crystal, symmetry, method, result
CuInSn, F-43m, MS-PBEl, unit-cell volume 254.9 Å³; number of atoms in the cell 12; volume per atom 21.24 Å³
BiSc₃Te₂, "I4/mmm, tetragonal", DFT (PBEsol), unit-cell volume (12 atoms) 300.2 Å³
Li₇NbO₆, "R3, rhombohedral", r2SCAN meta-GGA, "unit-cell volume (hexagonal axes, Z = 3) 383.9 Å³"
NdZn5, P6/mmm, r2SCAN meta-GGA, unit-cell volume (6 atoms) 103.4 Å³
Ge₃Si, "R3̄m, rhombohedral", DFT (PBEsol), unit-cell volume (hexagonal axes) 528.5 Å³; number of formula units Z 6
In5GaN6, C222, r2SCAN meta-GGA, unit-cell volume 355.7 Å³; number of formula units Z 2
BiCs₂I₆In, "Fm3̄m, cubic", HSE06 hybrid DFT, unit-cell volume 2017 Å³; number of formula units Z 4; volume per atom 50.43 Å³
LiLa2SbO6, P21/c, HSE06 hybrid DFT, unit-cell volume (20 atoms) 258.0 Å³
Ba3Nb2TiO9, P-3m1, r2SCAN meta-GGA, unit-cell volume 201.9 Å³; number of atoms in the cell 15
spinel MnO₂, -, CHGNet 0.3.0+D3(BJ) (machine-learned potential), unit-cell volume 549.9 Å³; number of atoms in the cell 48
Co₄GeSi₃, "R3, rhombohedral", GFN1-xTB (tight binding), unit-cell volume (hexagonal axes) 278.3 Å³; number of formula units Z 3
Se₂Ti, "Fd3̄m, cubic", PET-MAD-S 1.6+D3(BJ) (machine-learned potential), unit-cell volume 1030 Å³; number of formula units Z 16; volume per atom 21.46 Å³
Au₅K₃Pb, "Imma, orthorhombic", r2SCAN meta-GGA, unit-cell volume 954.4 Å³; number of formula units Z 4
BaNb₂O₁₁P₂, "R3̄m, rhombohedral", r2SCAN meta-GGA, "unit-cell volume (hexagonal axes, Z = 3) 706.6 Å³"
Cd₂S₂SeZn, "P3m1, trigonal", DFT (PBE), unit-cell volume (6 atoms) 151.4 Å³; volume per atom 25.24 Å³
NaS₄SiSr₄, "P4̄2m, tetragonal", r2SCAN meta-GGA, unit-cell volume (Z = 4) 1081 Å³
Hf₄N₅Sc, "R3̄m, rhombohedral", r2SCAN meta-GGA, "unit-cell volume (hexagonal axes, 30 atoms) 346.2 Å³"
PoY, "Fm3̄m, cubic", r2SCAN meta-GGA, unit-cell volume 254.5 Å³; number of formula units Z 4
Al₂BaPt₂, "P4/nmm, tetragonal", r2SCAN meta-GGA, unit-cell volume (10 atoms) 210.3 Å³; volume per atom 21.03 Å³
Al₅Cu₈Re₂, "I4/mmm, tetragonal", r²SCAN+rVV10, unit-cell volume 379.2 Å³; number of formula units Z 2
AlAsS₄, "I4̄, tetragonal", PET-OMat-S (machine-learned potential), unit-cell volume (Z = 2) 305.9 Å³
Ge₁₃Os₄Pr₃, "Pm3̄n, cubic", r2SCAN meta-GGA, unit-cell volume (40 atoms) 766.4 Å³
ordered ZnSe₀.₅Te₀.₅, "P3m1, trigonal", DFT (PBEsol), unit-cell volume (4 atoms) 100.4 Å³; volume per atom 25.11 Å³
K2Pd2In, P21/m, r2SCAN meta-GGA, unit-cell volume (50 atoms) 1911 Å³